{"compound": "As3BGa2", "space_group": "Imm2", "system": "at the lattice parameters of Ga2BP3", "method": "DFT-PBEsol", "lowest ω_opt(Γ) (< 0 if imaginary) [1/cm]": 53.94}
{"compound": "a-Ge-Se-As (34 at.% Se and 24 at.% As, balance Ge)", "method": "r2SCAN+rVV10", "remark": "a learned potential made the glass; this method failed its lab check; its conductivities tend to be low", "Allen-Feldman thermal conductivity at 100 K [W/m-K]": 0.185, "Allen-Feldman thermal conductivity at 150 K [W/m-K]": 0.200, "Allen-Feldman thermal conductivity at 200 K [W/m-K]": 0.206, "Allen-Feldman thermal conductivity at 250 K [W/m-K]": 0.209, "Allen-Feldman thermal conductivity at 400 K [W/m-K]": 0.212, "Allen-Feldman thermal conductivity at 500 K [W/m-K]": 0.213}
{"compound": "InLaMgTe3", "space_group": "Cmcm", "method": "r2SCAN+rVV10", "hole mass along the a-axis [m0]": 0.33, "effective mass of holes in the c direction [m0]": 1.0, "b-axis hole effective mass [m0]": 1.1}
{"compound": "In2MnNiO6", "space_group": "P21/c", "method": "r2SCAN+U", "distance to the convex hull [meV/atom]": 43, "density ρ [g/cm3]": 7.00}
{"compound": "As2Co4P2S3Se", "space_group": "P1", "method": "DFT-PBEsol", "average electron effective mass [m0]": 1.52}
{"compound": "AgGeLa3S7", "space_group": "P63", "method": "hybrid DFT (HSE06)", "computed VBM–CBM gap [eV]": 2.82, "experiment": "band gap = 2.5 eV (hexagonal)"}
{"compound": "IrYZr", "space_group": "Pnma", "method": "DFT (r2SCAN)", "optical dielectric constant (real part, 633 nm)": 4.1, "dielectric loss factor ε″ at 633 nm wavelength": 16}
{"compound": "Hg5Te4S", "space_group": "R3m", "method": "r2SCAN+rVV10", "Fermi-level DOS including spin-orbit effects [per eV per atom]": 0.016}